Simulation summary

* bcc niobium: DFT (PBE) unit cell volume 36.12 Å³, number of atoms in the cell 2, volume per atom 18.06 Å³
* FeCo$_3$ in P$\bar{6}$m2: EAM (force field) unit cell volume 44.73 Å³, number of atoms in the cell 4, volume per atom 11.18 Å³
* TaCo$_2$Al in P4/mmm: PET-OMAD-S (machine-learned potential) unit cell volume 49.88 Å³, number of formula units Z 1
* LiSc$_3$O$_4$ in Pm$\bar{3}$m: DFT (r2SCAN) unit cell volume (8 atoms) 82.72 Å³
* Sr$_2$DyOsO$_6$ in C2/m: DFT (r2SCAN) unit cell volume 276.4 Å³, number of formula units Z 2
* BaSrCu$_3$O$_5$ in Amm2: DFT (PBEsol) unit cell volume (Z = 2) 277.7 Å³, volume per atom 13.88 Å³
* Ge$_3$Se$_2$S in P$\bar{1}$: r²SCAN+rVV10 unit cell volume (Z = 2) 275.5 Å³
* TlLuMgS$_3$ in P2$_1$/m: r²SCAN+rVV10 unit cell volume 268.1 Å³, number of atoms in the cell 12
* LaZnAl in C2/m: DFT (r2SCAN) unit cell volume (Z = 4) 277.0 Å³, volume per atom 23.08 Å³
* Ga$_3$BAs$_4$ in P$\bar{4}$3m: DFT (LDA) unit cell volume (8 atoms) 158.4 Å³, volume per atom 19.80 Å³
* MgZn$_2$O$_3$ in Cm: MACE-MPA-0 (machine-learned potential) unit cell volume (24 atoms) 295.5 Å³
* LaCoBN in P4/nmm: DFT (PBEsol) unit cell volume (8 atoms) 99.65 Å³
* YSc$_3$C$_2$Te$_2$ in P3m1: SevenNet-0 (machine-learned potential) unit cell volume 153.1 Å³, number of formula units Z 1, volume per atom 19.14 Å³
* La$_2$CrO$_6$ in Ccce: DFT (r2SCAN) unit cell volume 524.9 Å³, number of atoms in the cell 36
* PbHfO$_4$ in Pnc2: DFT (r2SCAN) unit cell volume 155.3 Å³, number of formula units Z 2, volume per atom 12.94 Å³
* ScIrFeB2 in I-4m2: r²SCAN+rVV10 unit cell volume 113.9 Å³, number of formula units Z 2, volume per atom 11.39 Å³